At the r²SCAN+rVV10 level, Sn2TeS in Pmn21 (temperature: 300) shows a lattice thermal conductivity along the most conductive direction at 300 K (BTE, r2SCAN) of 2.15 W/mK, a lattice contribution to the thermal conductivity at 300 K (directional average, single isotope per element, r2SCAN + BTE) of 1.22 W/mK, a 4-phonon to total scattering rate ratio for heat-carrying modes (phonon BTE, r2SCAN, 300 K) of 14.5 %, a κ-weighted median phonon MFP (r2SCAN, BTE, 300 K) of 8.0 nm, a κ_L along a at 300 K (BTE, r2SCAN) of 2.15 W/mK and a κ_L along b at 300 K (r2SCAN, phonon BTE) of 0.42 W/mK. At the r²SCAN+rVV10 level, Ge3TeSe2 in P3m1 shows a lattice thermal conductivity along the most conductive direction at 300 K (BTE, r2SCAN) of 2.55 W/mK. At the r2SCAN level, orthorhombic barium metagermanate shows a lattice thermal conductivity along the most conductive direction at 300 K (BTE, r2SCAN) of 1.96 W/mK. According to r²SCAN+rVV10, ZnGa2GeAs4 in I-4 (temperature: 300) has a lattice thermal conductivity along the most conductive direction at 300 K (BTE, r2SCAN) of 28.44 W/mK, a lattice contribution to the thermal conductivity at 300 K (directional average, single isotope per element, r2SCAN + BTE) of 28.45 W/mK, a 4-phonon to total scattering rate ratio for heat-carrying modes (phonon BTE, r2SCAN, 300 K) of 10.0 %, a κ-weighted median phonon MFP (r2SCAN, BTE, 300 K) of 247.1 nm, a κ_L along a at 300 K (BTE, r2SCAN) of 28.44 W/mK and a κ_L along b at 300 K (r2SCAN, phonon BTE) of 28.44 W/mK. According to r2SCAN, Mg2HgCdS4 in P-42m (temperature: 300) has a lattice thermal conductivity along the most conductive direction at 300 K (BTE, r2SCAN) of 4.47 W/mK, a lattice contribution to the thermal conductivity at 300 K (directional average, single isotope per element, r2SCAN + BTE) of 3.86 W/mK, a 4-phonon to total scattering rate ratio for heat-carrying modes (phonon BTE, r2SCAN, 300 K) of 24.5 %, a κ-weighted median phonon MFP (r2SCAN, BTE, 300 K) of 14.7 nm, a κ_L along a at 300 K (BTE, r2SCAN) of 4.47 W/mK and a κ_L along b at 300 K (r2SCAN, phonon BTE) of 4.47 W/mK. According to r2SCAN, Cu2AlBS4 in I-4 has a lattice thermal conductivity along the most conductive direction at 300 K (BTE, r2SCAN) of 8.01 W/mK, a lattice contribution to the thermal conductivity at 300 K (directional average, single isotope per element, r2SCAN + BTE) of 7.12 W/mK, a 4-phonon to total scattering rate ratio for heat-carrying modes (phonon BTE, r2SCAN, 300 K) of 10.5 %, a κ-weighted median phonon MFP (r2SCAN, BTE, 300 K) of 176.0 nm, a κ_L along a at 300 K (BTE, r2SCAN) of 6.60 W/mK and a κ_L along b at 300 K (r2SCAN, phonon BTE) of 6.60 W/mK. According to r2SCAN, forsterite (Mg2SiO4) in Pnma has a lattice thermal conductivity along the most conductive direction at 300 K (BTE, r2SCAN) of 13.97 W/mK. According to r2SCAN, Li2Sr2Ge5O13 in P-1 (temperature: 300) has a lattice thermal conductivity along the most conductive direction at 300 K (BTE, r2SCAN) of 1.59 W/mK, a lattice contribution to the thermal conductivity at 300 K (directional average, single isotope per element, r2SCAN + BTE) of 1.35 W/mK, a 4-phonon to total scattering rate ratio for heat-carrying modes (phonon BTE, r2SCAN, 300 K) of 24.0 %, a κ-weighted median phonon MFP (r2SCAN, BTE, 300 K) of 11.1 nm, a κ_L along a at 300 K (BTE, r2SCAN) of 1.40 W/mK and a κ_L along b at 300 K (r2SCAN, phonon BTE) of 1.07 W/mK. At the r²SCAN+rVV10 level, Be2TeSe in P-4m2 (temperature: 300, grain: 20) shows a lattice thermal conductivity along the most conductive direction at 300 K (BTE, r2SCAN) of 54.06 W/mK, a lattice contribution to the thermal conductivity at 300 K (directional average, single isotope per element, r2SCAN + BTE) of 73.15 W/mK, a 4-phonon to total scattering rate ratio for heat-carrying modes (phonon BTE, r2SCAN, 300 K) of 6.4 %, a κ-weighted median phonon MFP (r2SCAN, BTE, 300 K) of 128.7 nm, a κ_L along a at 300 K (BTE, r2SCAN) of 54.06 W/mK and a κ_L along b at 300 K (r2SCAN, phonon BTE) of 54.06 W/mK. According to r²SCAN+rVV10, ZnGa2SiSb4 in I-4 (temperature: 300) has a lattice thermal conductivity along the most conductive direction at 300 K (BTE, r2SCAN) of 24.15 W/mK, a lattice contribution to the thermal conductivity at 300 K (directional average, single isotope per element, r2SCAN + BTE) of 23.87 W/mK, a 4-phonon to total scattering rate ratio for heat-carrying modes (phonon BTE, r2SCAN, 300 K) of 14.8 %, a κ-weighted median phonon MFP (r2SCAN, BTE, 300 K) of 479.9 nm, a κ_L along a at 300 K (BTE, r2SCAN) of 24.15 W/mK and a κ_L along b at 300 K (r2SCAN, phonon BTE) of 24.15 W/mK. According to r2SCAN, Ag2BeGeTe4 in I-4 (temperature: 300) has a lattice thermal conductivity along the most conductive direction at 300 K (BTE, r2SCAN) of 1.80 W/mK, a lattice contribution to the thermal conductivity at 300 K (directional average, single isotope per element, r2SCAN + BTE) of 1.72 W/mK, a 4-phonon to total scattering rate ratio for heat-carrying modes (phonon BTE, r2SCAN, 300 K) of 20.6 %, a κ-weighted median phonon MFP (r2SCAN, BTE, 300 K) of 62.7 nm, a κ_L along a at 300 K (BTE, r2SCAN) of 1.80 W/mK and a κ_L along b at 300 K (r2SCAN, phonon BTE) of 1.80 W/mK.